{"compound": "rhombohedral Bi2Ge3Se6", "space_group": "R3m", "method": "r2SCAN+rVV10", "remark": "may be too low, without LO-TO splitting", "highest phonon frequency [cm-1]": 227}
{"compound": "SrOs2P2", "space_group": "I4/mmm", "method": "r2SCAN", "states at the Fermi level per eV per atom of its element (Sr 4d)": 0.15, "states at the Fermi level per eV per atom of its element (Os 5d)": 0.48, "states at the Fermi level per eV per atom of its element (P 3p)": 0.19}
{"compound": "Sr2HfS4", "space_group": "Pbam", "system": "-1% uniaxial strain along [010]", "method": "HSE06", "calculated smallest direct gap [eV]": 2.388}
{"compound": "triclinic thallium uranium bromide (Tl2UBr6)", "space_group": "P-1", "method": "r2SCAN+rVV10", "energy above hull [meV/atom]": 7, "cohesive energy [eV/atom]": 3.52, "density [g/cm³]": 6.10, "formation energy with spin-orbit coupling [eV/atom]": -1.307}
{"compound": "monoclinic francium rubidium mercury fluoride (FrRb2HgF6)", "space_group": "P21/c", "method": "r2SCAN", "field gradient Vzz (Fr) [×10²¹ V/m²]": -17.6, "field gradient's asymmetry (Fr)": 0.70, "field gradient Vzz (Rb) [×10²¹ V/m²]": 5.08, "field gradient's asymmetry (Rb)": 0.53, "quadrupole coupling size (Rb) [MHz]": 16.4, "highest NQR line (Rb) [MHz]": 8.58}
{"compound": "rhombohedral bismuth indium selenide (Bi3InSe6)", "space_group": "R3m", "method": "r2SCAN+rVV10", "rms displacement along one axis at 298 K (Bi) [Å]": 0.112, "rms displacement along one axis at 298 K (In) [Å]": 0.130, "rms displacement along one axis at 298 K (Se) [Å]": 0.109}
{"compound": "NaHoS2(0001)/YOF(0001) stack", "method": "r2SCAN+rVV10 with HSE06 band edges", "remark": "4f levels left out", "valence offset (film less substrate) [eV]": 3.34, "conduction offset (film less substrate) [eV]": -0.20}
{"compound": "rhombohedral InHgPSe", "space_group": "R3m", "method": "r2SCAN", "lattice thermal conductivity in its best direction at 300 K by the Boltzmann equation in r2SCAN [W/(m K)]": 2.48, "rise in the lattice thermal conductivity in r2SCAN at 300 K with one isotope of each element [%]": 0.34}
{"compound": "trigonal Ba6N3Br2Cl", "space_group": "P-3m1", "method": "r2SCAN+rVV10", "volume [Å³/atom]": 28.3}
{"compound": "monoclinic magnesium titanium oxide (Mg2Ti3O8)", "space_group": "C2/m", "method": "r2SCAN", "electron density of states mass [m_e]": 2.2, "effective density of conduction states at 300 K [per cm³]": 8.1e+19, "distance to the next conduction band [eV]": 0.20, "hole mass [m_e]": 1.6, "hole density of states mass [m_e]": 3.7, "effective density of valence states at 300 K [per cm³]": 1.8e+20}
{"compound": "hexagonal yttrium copper gallium silicide (Y3CuGa3Si2)", "space_group": "P-62m", "method": "r2SCAN", "permittivity at 633 nm (ε1)": 1.8, "permittivity at 633 nm (ε2)": 23}
{"compound": "tetragonal Al2TeSe4", "space_group": "I4/m", "system": "300 K", "method": "r2SCAN+rVV10", "cubic forces at classical thermal displacements percent of harmonic": 16, "four phonon percent of heat carrying phonons scattering": 7, "tunnelling percent of conductivity": 2}
{"compound": "CsICl2(01-12)/Cu2HgSiTe4(103) junction", "method": "r2SCAN+rVV10", "work of separation [J/m²]": 0.546, "shortest distance across [Å]": 2.09, "interface dipole [eV]": 0.0853}
{"compound": "trigonal strontium tantalum vanadium oxide (Sr3Ta2VO9)", "space_group": "P-3m1", "method": "r2SCAN + spin-orbit coupling", "magnetic anisotropy constant [MJ/m³]": 0.039, "magnetic anisotropy energy [meV per magnetic atom]": 0.047}
{"compound": "monoclinic sodium barium indium fluoride (Na2BaInF8)", "space_group": "P2/m", "method": "r2SCAN shifted to the HSE06 gap", "refractive index at 589 nm (at 21° from a)": 1.40, "refractive index at 589 nm (along b)": 1.42, "refractive index at 589 nm (at 20° from c)": 1.55}
{"compound": "tetragonal aluminum bismuth antimonide (Al2BiSb)", "space_group": "I-42d", "system": "n-type conduction", "method": "r2SCAN + spin-orbit coupling", "remark": "The undoped crystal's own electrons and holes change the coefficient by 10 μV/K or more up to 10¹⁸ per cm³ at 900 K, and the second set's often at heavier doping and lower temperature too. Those values hang on the gap, and on giving electrons and holes the same relaxation time. r2SCAN usually makes a gap too narrow. HSE06 gives these bands a gap of 0.86 eV", "Seebeck coefficient at 600 K (doping 1e+18 per cm³) [μV/K]": -526, "Seebeck coefficient at 600 K (doping 1e+19 per cm³) [μV/K]": -351, "Seebeck coefficient at 600 K (doping 1e+20 per cm³) [μV/K]": -206, "Seebeck coefficient at 600 K (doping 1e+21 per cm³) [μV/K]": -84}
{"compound": "rhombohedral strontium platinum carbide (Sr3PtC2)", "space_group": "R3m", "method": "r2SCAN", "magnetic moment [μB/atom]": 0.00}
{"compound": "orthorhombic barium yttrium oxide (BaY2O4)", "space_group": "Pnma", "system": "K_Ba defect", "method": "r2SCAN with HSE06 band edges", "zero phonon line (electron capture at charge 0) [eV]": 4.09, "relaxation energy (electron capture at charge 0) [eV]": 1.20, "mean phonon energy (electron capture at charge 0) [meV]": 48, "lower bound on the Huang Rhys factor (electron capture at charge 0)": 25.2, "classical barrier to nonradiative capture (electron capture at charge 0) [eV]": 1.75, "emission peak if radiative (electron capture at charge 0) [eV]": 2.89}
{"compound": "monoclinic Pd-Ag-Ga compound PdAg2Ga8", "space_group": "C2/m", "method": "r2SCAN", "states at the Fermi level per eV per atom of its element (Pd 4d)": 0.20, "states at the Fermi level per eV per atom of its element (Ag 4d)": 0.073, "states at the Fermi level per eV per atom of its element (Ga 4s)": 0.11, "states at the Fermi level per eV per atom of its element (Ga 4p)": 0.26}
{"compound": "CdSnP2(110)/CuAlTe2(110) stack", "method": "r2SCAN+rVV10", "remark": "not checked against measurements", "valence offset (film less substrate) [eV]": -0.51, "conduction offset (film less substrate) [eV]": -1.24}
{"compound": "inverse perovskite Ba3SiO", "method": "r2SCAN and r2SCAN+rVV10", "static dielectric constant": 34.5}
{"compound": "orthorhombic ordered Ge0.75Si0.25O2", "space_group": "Cmmm", "method": "AFQMC on the volume (against r2SCAN)", "correction by AFQMC to the volume [%]": 0.1}
{"compound": "La2B3C2", "space_group": "P2/m", "method": "r2SCAN", "resistivity times mean free path along worst axis [×10⁻¹⁶ Ω m²]": 30.7, "spin polarisation of current [%]": -4}
{"compound": "tetragonal TiGeSb", "space_group": "P4/nmm", "method": "r2SCAN", "colour CIELAB (L*)": 78, "colour CIELAB (a*)": 0.00, "colour CIELAB (b*)": -1, "colour CIELAB (C*)": 1}